DFT results

MoO₃ (space group No. 40) by r²SCAN+rVV10 -> magnetic moment 0.00 μB per formula unit
ScPb₂SbO₆ (space group No. 146) by r²SCAN+rVV10 -> magnetic moment 0.00 μB per formula unit
zircon-type YAsO4 (space group I41/amd) by HSE -> magnetic moment per formula unit 0.00 μB
V₂Na₃Te₂O₁₂ (space group No. 1) by r²SCAN -> magnetic moment 1.00 μB/formula unit
Sn2NiF6 (space group P-3) by HSE (remark: other calculations of this phase find no net moment) -> magnetic moment per formula unit 2.00 μB
GaZn₃Li (space group No. 63) by r²SCAN -> magnetic moment 0.00 μB per formula unit
Pb₃BaF₈ (space group No. 6) by PBE0 -> net magnetic moment 0.00 μB/formula unit
VTi5Al2 (space group R-3m) by HISS (remark: another spin order may be lower) -> net magnetic moment 4.36 μB per formula unit
InCu₂Ce₂ (space group No. 127) by r²SCAN (remark: the magnetic order is undecided) -> magnetic moment 0.00 μB per formula unit
NbZnF₆ (space group No. 102) by r²SCAN (remark: the magnetic order is undecided) -> total magnetic moment per formula unit 0.00 μB
Ni₇Sc₈Ba₂Sb₈S₂ (space group No. 115) by GGA-PBEsol -> total spin moment 0.00 μB per formula unit
Fe3GaSi2 (space group P212121) by r²SCAN -> net moment per formula unit 4.43 μB
GaCoRuTa (space group No. 216) by OFR2 (remark: other calculations of this phase find no net moment) -> magnetic moment 1.0 μB per formula unit
Ga₅Pd₃Er₂ (space group No. 36) by r²SCAN (remark: 4f moments left out) -> net moment 0.00 μB/formula unit
Ti₁₀Pb₄Sr₁₁O₃₅ (space group No. 1) by r²SCAN -> total moment μ_tot 0.00 μB per formula unit
TiMgSc₂B₄N₂ (space group No. 166) by r²SCAN -> net magnetic moment 0.00 μB per formula unit
AlBiO₃ (space group No. 26) by r²SCAN -> total magnetic moment 0.00 μB per formula unit
TiCrLi₄O₆ (space group No. 5) by r²SCAN -> total spin moment per formula unit 2.00 μB
BiGd (space group No. 225) by r²SCAN -> total spin moment 0.00 μB per formula unit
Mn₅CoN₄ (space group No. 123) by r²SCAN -> total magnetic moment 1.97 μB/formula unit
PtPdCo₆Ti₈ (space group No. 10) by HSE (remark: another spin order may be lower) -> total magnetic moment 6.23 μB/formula unit
SnPtHo (space group No. 189) by GGA-PBE (remark: 4f moments left out) -> total spin moment per formula unit 0.00 μB
ZrHf₂InRb₃CsSbO₁₂ (space group No. 156) by r²SCAN -> magnetic moment 0.00 μB/formula unit
NiLuF₆ (space group No. 148) by TM (remark: another spin order may be lower) -> magnetic moment 1.00 μB per formula unit
HoICl₂ (space group No. 12) by r²SCAN+rVV10 (remark: 4f moments left out) -> total magnetic moment per formula unit 0.00 μB
NpCsCl₆ (space group No. 166) by r²SCAN+U -> total magnetic moment 0.00 μB/formula unit
Hg2P2Se6 (space group C2/c) by r²SCAN+U+rVV10 -> magnetic moment 0.00 μB per formula unit
AgBaP (space group No. 109) by GGA-PBEsol -> net moment 0.00 μB/formula unit
BiSb₄Te₂ (space group No. 164) by r²SCAN+D4 -> magnetic moment 0.00 μB per formula unit
Sn₃Mg₂O₈ (space group No. 2) by r²SCAN -> net magnetisation per formula unit 0.00 μ_B
TiBrCl (space group No. 129) by SCAN (remark: another spin order may be lower) -> total spin moment 2.00 μB per formula unit
Au₃AgNi₈ (space group No. 187) by r²SCAN (remark: another spin order may be lower) -> magnetic moment per formula unit 5.18 μB